| crystal | space group | system | theory | remark | result |
|---|---|---|---|---|---|
| triclinic In4Sn3O12 | No. 1 | Al-on-Sn substitution (Al_Sn), 1a (0.4, 0.69, 0.86) | r2SCAN with HSE06 band edges | - | ZPL energy for electron capture by the 0 charge state 1.36 eV; reorganisation energy λ for electron capture by a centre of charge 0 0.99 eV; mean energy of the phonons coupled to electron capture by a center of charge 0 53 meV; lower bound on the Huang–Rhys factor S for electron capture in charge state 0 18.7; classical electron capture barrier ΔEb (initial charge 0) 0.04 eV |
| monoclinic strontium pentafluoroaluminate (SrAlF5) | No. 14 | Y-on-Sr substitution (Y_Sr), at (0.26, 0.72, 0.54) on a 4e lattice site | r2SCAN with HSE06 band edges | - | ZPL position for hole capture by a center of charge 0 8.78 eV; Franck-Condon shift dFC for capture of a hole by a center of charge 0 1.90 eV; average vibrational quantum for hole capture by a center of charge 0 45 meV; lower-bound Huang-Rhys factor for capture of a hole by the defect with charge 0 42.2; classical barrier for nonradiative hole capture in charge state 0 6.20 eV; peak photon energy emitted if hole capture by the 0 charge state is radiative 6.88 eV |
| bixbyite indium sesquioxide | - | Se-on-O substitution (Se_O) | r2SCAN with HSE06 band edges | further charges may be stable | ZPL position for hole capture by a center of charge 0 1.47 eV; Franck-Condon shift dFC for capture of a hole by a center of charge 0 0.70 eV; average vibrational quantum for hole capture by a center of charge 0 37 meV; lower-bound Huang-Rhys factor for capture of a hole by the defect with charge 0 18.8; classical barrier for nonradiative hole capture in charge state 0 0.21 eV; peak photon energy emitted if hole capture by the 0 charge state is radiative 0.77 eV |
| zinc-blende ZnSe | F-43m | Ti on Zn's site | HSE06 | - | ZPL position for hole capture by a center of charge 0 1.40 eV; Franck-Condon shift dFC for capture of a hole by a center of charge 0 0.30 eV; average vibrational quantum for hole capture by a center of charge 0 25 meV; lower-bound Huang-Rhys factor for capture of a hole by the defect with charge 0 11.9; classical barrier for nonradiative hole capture in charge state 0 1.02 eV; peak photon energy emitted if hole capture by the 0 charge state is radiative 1.10 eV |
| MgSiP2 | Pna21 | As on Si's site | r2SCAN with HSE06 band edges | - | ZPL position for hole capture by a center of charge 0 1.49 eV; Franck-Condon shift dFC for capture of a hole by a center of charge 0 0.21 eV; average vibrational quantum for hole capture by a center of charge 0 42 meV; lower-bound Huang-Rhys factor for capture of a hole by the defect with charge 0 5.0; classical barrier for nonradiative hole capture in charge state 0 1.95 eV; peak photon energy emitted if hole capture by the 0 charge state is radiative 1.28 eV |
| wurtzite-derived Mg2SbN3 | - | antisite N on the Sb sublattice (N_Sb) | r2SCAN with HSE06 band edges | - | ZPL energy for electron capture by the +1 charge state 1.63 eV; reorganisation energy λ for electron capture by a centre of charge +1 0.70 eV; mean energy of the phonons coupled to electron capture by a center of charge +1 78 meV; lower bound on the Huang–Rhys factor S for electron capture in charge state +1 9.0; classical electron capture barrier ΔEb (initial charge +1) 0.31 eV; emission peak energy for radiative electron capture in charge state +1 0.93 eV |
| alpha-trisilicon tetranitride | - | H-on-N substitution (H_N), 2a (0, 0, 0.29) | r2SCAN with HSE06 band edges | further charges may be stable | ZPL position for hole capture by a center of charge -1 4.25 eV; Franck-Condon shift dFC for capture of a hole by a center of charge -1 1.05 eV; average vibrational quantum for hole capture by a center of charge -1 89 meV; lower-bound Huang-Rhys factor for capture of a hole by the defect with charge -1 11.8; classical barrier for nonradiative hole capture in charge state -1 2.43 eV; peak photon energy emitted if hole capture by the -1 charge state is radiative 3.20 eV |
| tetragonal KLi2AsSe4 | No. 121 | Se vacancy defect (v_Se) | r2SCAN+rVV10 with HSE06 band edges | further charges may be stable | ZPL energy for electron capture by the +1 charge state 1.44 eV; reorganisation energy λ for electron capture by a centre of charge +1 0.63 eV; mean energy of the phonons coupled to electron capture by a center of charge +1 26 meV; lower bound on the Huang–Rhys factor S for electron capture in charge state +1 24.2; classical electron capture barrier ΔEb (initial charge +1) 0.26 eV; emission peak energy for radiative electron capture in charge state +1 0.81 eV |